CaCd2P2 [P-3m1], on the lattice of CaZn2P2; PBEsol; average electron effective mass 0.42 m0
Ca2PI [R-3m], -2.4% biaxial strain in the (11-20) plane, other dimensions held; mBJ (remark: doubtful); average electron effective mass 0.47 m0
argutite (GeO<sub>2</sub>), pressurized to 8 GPa; PBE+D3; average electron effective mass 0.24 m0
BGa<sub>2</sub>AlN<sub>4</sub> [P-42m]; rSCAN; average electron effective mass 0.30 m0
YBi<sub>2</sub>O<sub>4</sub>F [P4/mmm]; PBEsol; average electron effective mass 0.25 m0
hexagonal La2O3 [P-3m1], -2.4% uniaxial strain along [0001]; LAK; average electron effective mass 1.24 m0
KRbSn<sub>2</sub>O<sub>3</sub> [R-3m]; PBE; average electron effective mass 0.24 m0
Al6P5N [P31m]; optB88-vdW; average electron effective mass 0.39 m0
SnSiO<sub>4</sub> [P2/c]; r2SCAN; average electron effective mass 0.32 m0
rock-salt LiF; PBEsol; average electron effective mass 0.89 m0
NaTlO<sub>2</sub> [R-3m]; WC; average electron effective mass 0.23 m0
T2-MgAl<sub>2</sub>C<sub>2</sub> [P-3m1]; mBJ; average electron effective mass 0.41 m0
CsRb<sub>3</sub>H<sub>4</sub> [Pm-3m]; PBEsol; average electron effective mass 0.46 m0
zincite (ZnO), under biaxial strain of +3.6% in the (0001) plane, other dimensions fixed; WC; average electron effective mass 0.12 m0; vs observed: unstrained ZnO (P63mc): electron mass = 0.27 m_e (mean value)
SrPbNiWO<sub>6</sub> [F-43m]; SCAN (remark: doubtful); average electron effective mass 2.72 m0
CrAsS [Pmn2<sub>1</sub>]; r2SCAN+rVV10; average electron effective mass 0.83 m0
Ga2AlP3 [I-4m2]; PBE+D3(BJ) (remark: doubtful); average electron effective mass 0.34 m0
perovskite KMgF<sub>3</sub> [Pm-3m], pressurized to 9 GPa; PBEsol; average electron effective mass 0.51 m0
Al<sub>3</sub>P<sub>2</sub>Sb [I-4m2], (001) in-plane biaxial strain of +0.8%; RPBE; average electron effective mass 0.36 m0
cubic AlAs, under biaxial strain of +1.6% in the (111) plane, other dimensions fixed; PBE+D3; average electron effective mass 0.33 m0; vs observed: unstrained AlAs (F-43m): electron mass = 0.71 m_e (low temperature)
GaAl<sub>2</sub>N<sub>3</sub> [I4/mmm], (100) in-plane biaxial strain of -0.75%; PBE; average electron effective mass 0.45 m0
BN [F-43m], uniaxial [110] strain of +2.4%; non-SCC DFTB (tight binding); average electron effective mass 0.52 m0
TlSbS<sub>2</sub> [R-3m]; r2SCAN+rVV10; average electron effective mass 0.18 m0
rock-salt SrS [Fm-3m]; PBE; average electron effective mass 0.41 m0